Computed values

Cl4 K1 in No. 141 / r2SCAN+rVV10 / cell volume 572.6 Å³ / number of atoms in the cell 20 / volume per atom 28.63 Å³
Pt1 S3 Se1 Sn1 in No. 6 / r2SCAN+rVV10 / unit-cell volume 130.6 Å³ / number of formula units Z 1
ZrS3 (zirconium trisulphide) in No. 11 / HSE06+D3 / unit-cell volume (Z = 2) 168.8 Å³ / volume per atom 21.10 Å³
B1 Pt2 in No. 194 / PET-OMat-S (machine-learned potential) / cell volume V (Z = 2) 78.13 Å³ / volume per atom 13.02 Å³
Li2AlVO4 in Imma / r2SCAN+U / unit cell volume (Z = 4) 273.0 Å³
Na2LaInSe4 in P2/m / PET-MAD-S 1.6 (machine-learned potential) / conventional cell volume (8 atoms) 210.5 Å³
Ag1 La1 Mg1 in No. 189 / r2SCAN / volume of the unit cell (Z = 3) 236.4 Å³
N4 O1 Si4 in No. 26 / r2SCAN / unit cell volume 221.6 Å³ / number of formula units Z 2 / volume per atom 12.31 Å³
O3 Ru1 Ti1 in No. 161 / PET-OMat-S (machine-learned potential) / unit cell volume (hexagonal axes) 311.8 Å³ / number of atoms in the cell 30
Al1 V3 Zr2 in No. 194 / r2SCAN / unit-cell volume (Z = 2) 210.5 Å³
As1 K1 Li2 in No. 59 / LDA / unit cell volume 173.5 Å³ / number of formula units Z 2
Ga1 Pd1 in No. 221 / LDA / unit-cell volume 28.04 Å³ / number of atoms in the cell 2
Cu1 Mg2 Rh1 Sb2 in No. 115 / r2SCAN+rVV10 / conventional cell volume 117.5 Å³ / number of atoms in the cell 6
ordered Ba0.5Ca1.5Zn in No. 99 / PBEsol / unit cell volume (6 atoms) 188.7 Å³
C14H14N4O6 in No. 2 / r2SCAN+D3(BJ) / cell volume (Z = 1) 329.4 Å³
Al2 S5 Zr1 in No. 156 / r2SCAN+rVV10 / conventional cell volume (Z = 1) 167.0 Å³